Simulation summary

[GGA-PBEsol] Cd2Mg2ZnSe5 in R3m, No. 160: formation energy from the elements = -0.83 eV per atom
[r2SCAN+rVV10] Tl5US5 in C2/m: electron effective mass m_e* along the b direction = 1.5 mₑ, m_e*[100] = 8.4 mₑ, m_e* (⊥ ab) = 32 mₑ
[r2SCAN meta-GGA] V72CuGe23N24 in Fmm2, No. 42 (remark: the magnetic order is undecided): largest local moment = 0.65 μB, magnetization = 0.01 T, modulus of the electron spin polarization P(E_F) = 1 %
[HSE06 hybrid DFT] MgSiAsP in Cc, No. 9, silicon vacancy defect (remark: further charges may be stable): (2+/0) charge transition level above the VBM = 0.71 eV, (2+/0) charge transition level below the CBM = 1.16 eV, (0/2-) charge transition level above the VBM = 1.79 eV, (0/2-) charge transition level below the CBM = 0.08 eV
[HSE06 with spin–orbit coupling] As2Se3 in P-3m1: intrinsic a-axis thermopower at 600 K = -368 uV/K, intrinsic a-axis thermopower at 900 K = -221 uV/K, Seebeck tensor component S_cc at 600 K without doping = 280 uV/K, Seebeck tensor component S_cc at 900 K without doping = 151 uV/K
[HSE06 hybrid DFT] LuTaS4 in C2/c, No. 15, +1.5% uniaxial strain along [001]: lowest optical phonon frequency at Γ (imaginary shown as negative) = 69.23 1/cm
[r2SCAN meta-GGA] calciotantite (CaTa4O11), at 300 K: lattice thermal conductivity along the a axis = 2.1 W m⁻¹ K⁻¹, lattice thermal conductivity along the b axis = 2.1 W m⁻¹ K⁻¹, lattice thermal conductivity κ_l in the c direction = 3.4 W m⁻¹ K⁻¹
[r2SCAN+rVV10] I41/amd YSi2(001) on Fm-3m SrO(100) (remark: this method failed a lab check: work of separation): interface separation energy = 0.713 J/m²
[r2SCAN meta-GGA] YCu4Al2 in I4/mmm: G = 59.4 GPa, Young's modulus = 153 GPa, Poisson's ratio σ = 0.29, mass per unit volume = 6.40 g/cm3, bulk modulus under hydrostatic loading = 120 GPa, universal anisotropy index A^U = 0.44
[r2SCAN+rVV10] FrZnCmTe3 in Cmcm: mean Bader charge on francium atoms = 0.79 e, mean Bader charge on zinc atoms = 0.53 e, average QTAIM charge on Cm = 1.65 e, mean Bader charge on tellurium atoms = -0.99 e
[r2SCAN meta-GGA] YPtIn2 in Cmcm, No. 63: ε′(633 nm) = -1.8, imaginary part of the dielectric function at 633 nm = 22
[r2SCAN meta-GGA] Ba2CuHgO4 in P4/mmm, No. 123, at 300 K: median mean free path Λ of thermal energy carriers = 26 nm, median velocity of the phonons responsible for heat conduction = 2.1 km s⁻¹, median lifetime of the phonons responsible for heat conduction = 14 ps
[r2SCAN meta-GGA] Mg3AgSn2 in P4/mmm, No. 123: N(E_F) including spin-orbit coupling = 0.41 per eV per atom
[GGA-PBEsol] VTaRh6 in P4/mmm, No. 123: lowest optical phonon frequency at Γ (imaginary shown as negative) = 113.6 1/cm, e-ph resistivity at 300 K (I ∥ ab) = 9.919 micro-ohm cm, ρ_c (phonon-limited, 300 K) = 9.777 micro-ohm cm, electron-phonon coupling parameter = 0.261, electron MFP at 300 K = 11.34 nm
[r2SCAN meta-GGA] KP4N7 in Pnma, No. 62: mean onsite force constant of the potassium atoms = 34 N/m, mean onsite force constant of the phosphorus atoms = 793 N/m, mean onsite force constant of the nitrogen atoms = 478 N/m
[r2SCAN+rVV10] Ca4GeSe5 in I4, No. 79: G = 34.0 GPa, Young's modulus = 83.5 GPa, Poisson's ratio σ = 0.23, mass per unit volume = 4.10 g/cm3, bulk modulus under hydrostatic loading = 51.5 GPa, universal anisotropy index A^U = 0.74